Calculated properties

* orthorhombic NaLiCoF4 (Cmcm, no. 63): PBE formation energy from the elements -2.3 eV atom⁻¹
* RaHfS3 (P63/mmc): r²SCAN formation energy from the elements -2.1 eV atom⁻¹
* MoWC2 (R-3m): PBEsol formation energy from the elements 0.1 eV atom⁻¹
* V3B2O8 (R3m): PBE formation energy from the elements -2.2 eV atom⁻¹
* orthorhombic Rb2TaNbO6 (Pmm2, no. 25): r²SCAN formation energy from the elements -2.8 eV atom⁻¹
* orthorhombic Na3Ca(SO4)2F (Fmm2, no. 42): PBEsol formation energy from the elements -2.1 eV atom⁻¹
* L12-ordered Au3Cu: PET-OMat-S (machine-learned potential) formation energy from the elements 0.0 eV atom⁻¹; vs measured: Au3Cu (phase not stated): formation enthalpy -16.1 kJ/mol, or -0.0417 eV/atom (298 K)
* trigonal Ga2AlP3 (P3m1, no. 156): PBE+D3 formation energy from the elements -0.6 eV atom⁻¹
* monoclinic LiAgIn2S4 (Pc, no. 7): r²SCAN+rVV10 formation energy from the elements -0.8 eV atom⁻¹
* Ba2CuO2(CO3) (P-421m): r²SCAN formation energy from the elements -2.2 eV atom⁻¹
* monoclinic Ag3InF6 (P21/c, no. 14): r²SCAN formation energy from the elements -1.8 eV atom⁻¹
* In6SbAs2P3 (P31m): PET-MAD-S 1.6 (machine-learned potential) formation energy from the elements -0.3 eV atom⁻¹
* triclinic NiFeO2(OH)2 (P1, no. 1): r²SCAN+rVV10 formation energy from the elements -1.3 eV atom⁻¹
* CLYC (cesium lithium yttrium chloride): PBE0 formation energy from the elements -2.3 eV atom⁻¹
* monoclinic Li4NiN2 (Cm, no. 8): r²SCAN formation energy from the elements -0.4 eV atom⁻¹
* η-uranium(VI) oxide: r²SCAN+rVV10 formation energy from the elements -3.2 eV atom⁻¹; vs measured: UO3 (phase not stated): formation enthalpy -291.6 kcal/mol, or -3.161 eV/atom (298 K)
* CsBi2CdO6 (P-1): r²SCAN+rVV10 formation energy from the elements -1.2 eV atom⁻¹
* rhombohedral GdYZr3N5 (R3m, no. 160): r²SCAN formation energy from the elements -1.9 eV atom⁻¹
* cubic TiV (Pm-3m, no. 221): PBE formation energy from the elements 0.1 eV atom⁻¹
* monoclinic Tl2Cu2TiTe4 (C2/m, no. 12): r²SCAN+rVV10 formation energy from the elements -0.4 eV atom⁻¹
* orthorhombic GePb3C3Sn (Pmm2, no. 25): PBEsol formation energy from the elements 1.1 eV atom⁻¹
* TlInSe2 (R-3m): r²SCAN+rVV10 formation energy from the elements -0.6 eV atom⁻¹
* orthorhombic LiFeCl4 (Fdd2, no. 43): r²SCAN+U formation energy from the elements -1.3 eV atom⁻¹
* cubic Cs2AgYF6 (Fm-3m, no. 225): HSE06 formation energy from the elements -3.1 eV atom⁻¹